Calculated properties

According to DFT (r2SCAN), BaCdOPo [P6₃mc, #186] has a calculated Eg (direct) of 1.214 eV. At the DFT (r2SCAN) level, Nb₉W [P2₁/m, #11] shows an EFG tensor eigenvalue Vzz for W of 1.60 ×10²¹ V/m² and a η of the EFG at W of 0.47. At the WC level, CsBe4Sb3 [P4/mmm] shows an average DOS within approximately ±0.2 eV of the Fermi level of 0.046 states/eV per atom. At the r2SCAN+rVV10 shifted to the HSE06 gap level, MgTe (magnesium telluride) [P6₃/mmc, #194] shows a long-wavelength refractive index of 2.80, a high-frequency dielectric constant of 7.84, a real part of the complex refractive index at 589 nm of 3.08, a long-wavelength refractive-index anisotropy of 0.029, a refractive-index anisotropy at 589 nm of 0.059 and a direct absorption onset at α = 1 μm⁻¹ of 2.84 eV. At the DFT (r2SCAN) level, SrHfN₂ [P4/nmm, #129] shows an average ħω_LO of 49 meV. According to r2SCAN + SOC, electrons in TiO2 [Pnma] has a S (600 K, doping 1e+18 cm⁻³) of -756 uV/K, a S (600 K, doping 1e+19 cm⁻³) of -557 uV/K, a S (600 K, doping 1e+20 cm⁻³) of -360 uV/K and a S (600 K, doping 1e+21 cm⁻³) of -170 uV/K. According to DFT (r2SCAN), LaNi2GaGe [P4/nmm] has an EFG tensor eigenvalue Vzz for La of 5.25 ×10²¹ V/m², a η of the EFG at La of 0.00, a modulus of the lanthanum nuclear quadrupole coupling e²Qq/h of 26.1 MHz, a highest ν_NQR(La) of 5.60 MHz, an EFG tensor eigenvalue Vzz for Ga of -2.97 ×10²¹ V/m² and a η of the EFG at Ga of 0.00. According to DFT (PBEsol), Li2BaSrSb2 [P-4m2] has a harmonic mean of the directional hole effective masses of 1.011 mₑ. At the hybrid DFT (HSE06) level, Pb₂HgSn₃Se₆ [C2/m, #12] (uniaxial strain ∥ [010]: -2%) shows an atomic volume of 28 A^3/atom. At the hybrid DFT (HSE06) level, silicon on the oxygen site (Si_O) in La₁₈.₁₈Si₁₈.₁₈O₆₃.₆₄ glass (site-averaged) (remark: this method missed its lab check; a learned potential made the glass) shows a vertical trap level above the valence band edge for q = -1 → 0 of 3.00 eV, a vertical transition level (-1 → 0), depth below the conduction band minimum of 2.83 eV, a vertical trap level above the valence band edge for q = -1 → -2 of 5.58 eV, a vertical transition level (-1 → -2), depth below the conduction band minimum of 0.25 eV, a vertical trap level above the valence band edge for q = -2 → -1 of 3.09 eV and a vertical transition level (-2 → -1), depth below the conduction band minimum of 2.75 eV. According to DFT (r2SCAN), Ti₅In₄Ga [P4/mmm, #123] has a d ln μ/d ln V of the magnetic moment μ of 2.86 and a bulk modulus B of 99.9 GPa. According to r2SCAN+U, Fe17O18 [P-1] has a modulus of elasticity in shear of 64 GPa and a Young's modulus of 171 GPa. At the DFT (r2SCAN) level, a (112) slab of Mg₂₅Al₂O₂₈ [C2/m, #12] (remark: may be polar) shows a γ_surf of 1.2 J/m^2. At the DFT (r2SCAN) level, MgBr₂ (magnesium dibromide) [P-31m, #162] shows an atomic volume of 26 A^3/atom. At the r2SCAN+DMFT at 600 K with a fixed double counting level, Y₂Fe₂Al [Immm, #71] (double counting: fixed, bands: r2scan, kelvin: 600) shows a DMFT magnetic-ion character of the band-edge states (lesser of the two edge values, 0 if there is no gap or a broad band defines it) of 0.00 %. At the r2SCAN + SOC level, p-type carriers in cubic LiRhO₂ (remark: The undoped crystal's own electrons and holes change the coefficient by 10 μV/K or more up to 10¹⁸ per cm³ at 900 K, and the second set's often at heavier doping and lower temperature too. Those values hang on the gap, and on giving electrons and holes the same relaxation time. r2SCAN usually makes a gap too narrow. HSE06 gives these bands a gap of 3.38 eV; The holes are so heavy that they may hop rather than move in bands, which the calculation assumes) shows a S (300 K, doping 1e+18 cm⁻³) of 850 uV/K, a S (300 K, doping 1e+19 cm⁻³) of 651 uV/K, a S (300 K, doping 1e+20 cm⁻³) of 453 uV/K and a S (300 K, doping 1e+21 cm⁻³) of 258 uV/K. At the r2SCAN with HSE06 band edges level, Y vacancy in LuY3O6 [C2] (site 4c at 0.0 0.28 0.25, in the growth that favours it most) shows a defect formation energy at the valence band maximum (q = +2) of 4.67 eV, a defect formation energy at the valence band maximum (q = +1) of 5.54 eV, a defect formation energy at the valence band maximum (q = 0) of 6.64 eV, a defect formation energy at the valence band maximum (q = -2) of 9.13 eV and a defect formation energy at the valence band maximum (q = -3) of 11.06 eV. According to hybrid DFT (HSE06), O vacancy in La4SiO8 [Pnma] (site 8d at 0.0 0.51 0.26) has a double acceptor level (2-/-) above Ev of 5.53 eV and a double acceptor level (2-/-) below Ec of 0.17 eV. At the DFT (r2SCAN) level, Ca₃BN₃ [P6₃/m, #176] shows a vibrational free energy at 50 K of 75 meV/atom, a vibrational free energy at 100 K of 74 meV/atom, a vibrational free energy at 200 K of 67 meV/atom, a vibrational free energy at 298 K of 53 meV/atom, a vibrational free energy at 600 K of -25 meV/atom and a vibrational free energy at 1000 K of -182 meV/atom. At the Boltzmann equation in PET-MAD, on a structure that the potential relaxed and DFT didn't level, Sc₂O₂S (scandium oxysulphide) [P-3m1, #164] (temperature: 300) shows a mean lattice thermal conductivity κL at 300 K (BTE, machine learning potential) of 14.19 W/m·K, a maximum directional lattice thermal conductivity κ_lat at T = 300 K (BTE with MLIP force constants) of 15.76 W/m·K, a phonon thermal conductivity κph in the direction where it is lowest, from the Boltzmann equation with an ML potential at 300 K of 11.06 W/m·K, a MLIP-based Boltzmann-transport lattice thermal conductivity anisotropy (highest/lowest direction) at 300 K of 1.42, an orientation-averaged phonon thermal conductivity at 300 K excluding phonon-isotope scattering (BTE with MLIP force constants) of 14.33 W/m·K and a mode-averaged relative phonon linewidth ⟨Γ/ω⟩ (MLFF + BTE, 300 K) of 1.21 %. At the DFT (r2SCAN) level, HfZrCuGe₄ [Cmcm, #63] shows a Fermi-level DOS projected onto Hf 5d orbitals (per eV per Hf atom) of 0.33, a Fermi-level DOS projected onto Zr 4d orbitals (per eV per Zr atom) of 0.59, a Fermi-level DOS projected onto Cu 3d orbitals (per eV per Cu atom) of 0.11, a Fermi-level DOS projected onto Ge 4s orbitals (per eV per Ge atom) of 0.016 and a Fermi-level DOS projected onto Ge 4p orbitals (per eV per Ge atom) of 0.17. According to r2SCAN + SOC, CoIr₃ [I4/mmm, #139] has a net spin magnetization of 0.56 T. According to hybrid DFT (HSE06), BaAl2SiSe6 [P1] has an a of 6.470 Å, a unit-cell parameter b of 6.570 Å, a lattice parameter c of 6.736 Å, a ρ_calc of 4.271 g cm⁻³, an average nearest-neighbor distance ⟨dNN⟩ of 2.429 Å and a minimum first-shell distance around Ba of 3.470 Å. According to DFT (r2SCAN), Hf₆Al₆N [Fd-3m, #227] has an intraband plasma frequency of 2.41 eV, an rms Fermi velocity ⟨v_F²⟩^(1/2) of 2.83 ×10⁵ m/s and a ρλ of 26.1 ×10⁻¹⁶ Ω m².